Within r2SCAN, tetragonal Au5MgSc4 in P4/mmm is found to have an imaginary part of the interband dielectric function at 0.5 eV of 73, an imaginary part of the interband dielectric function at 0.75 eV of 33, an imaginary part of the interband dielectric function at 1 eV of 16, an imaginary part of the interband dielectric function at 1.25 eV of 11, an imaginary part of the interband dielectric function at 1.5 eV of 10 and an imaginary part of the interband dielectric function at 2 eV of 8.3.
hexagonal rhodium metal in P63/mmc was studied in r2SCAN, where its imaginary part of the interband dielectric function at 0.5 eV equals 164, its imaginary part of the interband dielectric function at 0.75 eV equals 126, its imaginary part of the interband dielectric function at 1 eV equals 100, its imaginary part of the interband dielectric function at 1.25 eV equals 76, its imaginary part of the interband dielectric function at 1.5 eV equals 46 and its imaginary part of the interband dielectric function at 2 eV equals 33.
Within r2SCAN, rhombohedral Ga4Rh2RuY in R-3m is found to have an imaginary part of the interband dielectric function at 0.5 eV of 28, an imaginary part of the interband dielectric function at 0.75 eV of 25, an imaginary part of the interband dielectric function at 1 eV of 26, an imaginary part of the interband dielectric function at 1.25 eV of 21, an imaginary part of the interband dielectric function at 1.5 eV of 27 and an imaginary part of the interband dielectric function at 2 eV of 18.
Within r2SCAN, monoclinic In4Au5 in C2/m is found to have an imaginary part of the interband dielectric function at 3 eV of 9.6 and an imaginary part of the interband dielectric function at 5 eV of 4.2.
orthorhombic SnNi2Mg6 in Immm was studied in r2SCAN, where its imaginary part of the interband dielectric function at 3 eV equals 13 and its imaginary part of the interband dielectric function at 5 eV equals 3.1.
Within r2SCAN, orthorhombic Pd3Ni3Ti2 in Pmmm is found to have an imaginary part of the interband dielectric function at 0.5 eV of 6.8, an imaginary part of the interband dielectric function at 0.75 eV of 11, an imaginary part of the interband dielectric function at 1 eV of 29, an imaginary part of the interband dielectric function at 1.25 eV of 48, an imaginary part of the interband dielectric function at 1.5 eV of 53 and an imaginary part of the interband dielectric function at 2 eV of 46.
tetragonal Pd12ZrY3 in P4/mmm was studied in r2SCAN, where its imaginary part of the interband dielectric function at 3 eV equals 22 and its imaginary part of the interband dielectric function at 5 eV equals 10.
Ca2PtGe2 in C2/m was studied in r2SCAN, where its imaginary part of the interband dielectric function at 0.5 eV equals 28, its imaginary part of the interband dielectric function at 0.75 eV equals 20, its imaginary part of the interband dielectric function at 1 eV equals 15, its imaginary part of the interband dielectric function at 1.25 eV equals 12, its imaginary part of the interband dielectric function at 1.5 eV equals 12 and its imaginary part of the interband dielectric function at 2 eV equals 13.